Within r²SCAN, FeBeSi [I4mm] is found to have a density of 5.392 g/cm³, a mean distance to the nearest neighbour of 2.301 Å, a lattice constant a of 2.795 Å, a lattice constant c of 7.326 Å and a mean distance from the Fe site to its 10 nearest neighbours of 2.341 Å. Measurements on FeBeSi (Γ) find a density of 5.13 g/cm³.
B5NAs4 [Imm2] was studied in optB86b-vdW, where its calculated smallest direct gap equals 0.607 eV.